Calculated properties

PET-OMat-S (machine-learned potential) predicts that CaTaNbRu3 (I4/mmm) has a unit cell volume of 419.7 Å³ and a number of atoms in the cell of 24.
r2SCAN gives AlH2P3O10 (P2_1/c, No. 14) a unit cell volume (Z = 4) of 705.3 Å³ and a volume per atom of 11.02 Å³.
HSE06 predicts that Sc2FeCuCo4C2 (I4/mmm, No. 139) has a unit cell volume (20 atoms) of 218.3 Å³.
MACE-MPA-0 (machine-learned potential) predicts that KHgTe (C2/m) has a unit cell volume of 442.7 Å³ and a number of atoms in the cell of 12.
r2SCAN predicts that BaB2ZrO6 (R-3, No. 148) has a unit cell volume (hexagonal axes) of 394.4 Å³ and a number of formula units Z of 3.
r2SCAN+rVV10 predicts that CaFeSbI7 (P-1) has a unit cell volume of 773.8 Å³, a number of formula units Z of 2 and a volume per atom of 38.69 Å³.
r2SCAN+rVV10 gives Ni2In3Sn (Fmm2, No. 42) a unit cell volume (Z = 4) of 436.1 Å³ and a volume per atom of 18.17 Å³.
r2SCAN gives BiAsS (Pnma) a unit cell volume of 307.5 Å³ and a number of atoms in the cell of 12.
LAK gives YHg (Pm-3m, No. 221) a unit cell volume (2 atoms) of 53.60 Å³.
PBEsol predicts that Ga4SnSb2Te (I-42m) has a unit cell volume (16 atoms) of 464.9 Å³.
LDA gives Fe2Co2PdNi (Cm, No. 8) a unit cell volume (12 atoms) of 133.2 Å³.
PBEsol gives ErAuZn4 (F-43m) a unit cell volume (Z = 4) of 394.6 Å³ and a volume per atom of 16.44 Å³.
PBEsol gives MgNi4Cu (F-43m, No. 216) a unit cell volume (24 atoms) of 285.1 Å³ and a volume per atom of 11.88 Å³.
r2SCAN+rVV10 gives K2GeSe2 (P2_1/m, No. 11) a unit cell volume (10 atoms) of 302.0 Å³.
HSE12s gives GaSbO4 (P2_1/c, No. 14) a unit cell volume of 126.9 Å³ and a number of formula units Z of 2.
MACE-MPA-0 (machine-learned potential) gives CrBO3 (R-3c, No. 167) a unit cell volume (hexagonal axes, 30 atoms) of 270.2 Å³ and a volume per atom of 9.008 Å³.
PBEsol gives Al3Te4 (C2/m, No. 12) a unit cell volume (Z = 2) of 361.3 Å³.
r2SCAN gives LuAu4 (I4/m) a unit cell volume of 185.3 Å³ and a number of atoms in the cell of 10.
PBEsol gives CaSn2Se3 (P-3m1) a unit cell volume (6 atoms) of 158.3 Å³.
PET-OMat-S (machine-learned potential) predicts that Ru2Ge3 (I4/mmm) has a unit cell volume (Z = 2) of 149.2 Å³ and a volume per atom of 14.92 Å³.
r2SCAN predicts that beta-Sn (I41/amd) has a unit cell volume (4 atoms) of 110.3 Å³.
PBEsol predicts that NiPdGe (P-62m, No. 189) has a unit cell volume (Z = 3) of 119.1 Å³ and a volume per atom of 13.23 Å³.
r2SCAN+rVV10 gives Pd2SnSe3 (P-3m1) a unit cell volume (12 atoms) of 249.4 Å³.
PBEsol gives Ti2WAl2 (C2/m, No. 12) a unit cell volume of 156.8 Å³ and a number of formula units Z of 2.
PBEsol gives Ag2Al2S3Te (C2, No. 5) a unit cell volume of 363.0 Å³, a number of formula units Z of 2 and a volume per atom of 22.69 Å³.
r2SCAN predicts that ordered TiPdAuIn0.5Al0.5 (P-4m2, No. 115) has a unit cell volume (8 atoms) of 131.6 Å³ and a volume per atom of 16.44 Å³.
RPBE gives Fe3Si (Fm-3m) a unit cell volume of 181.7 Å³, a number of atoms in the cell of 16 and a volume per atom of 11.36 Å³.
MACE-MPA-0 (machine-learned potential) gives ScMo2Al4 (I4/mmm, No. 139) a unit cell volume (14 atoms) of 235.5 Å³.
r2SCAN+rVV10 gives BaSn2As2 (R-3m, No. 166) a unit cell volume (hexagonal axes) of 438.2 Å³ and a number of atoms in the cell of 15.
HSE06 predicts that YScF6 (Fm-3m) has a unit cell volume of 589.7 Å³, a number of atoms in the cell of 32 and a volume per atom of 18.43 Å³.
PBEsol predicts that Rb2AuI (Cmcm, No. 63) has a unit cell volume (Z = 4) of 669.0 Å³.
r2SCAN+rVV10 gives TlPbOF (P4/nmm, No. 129) a unit cell volume (Z = 2) of 169.4 Å³.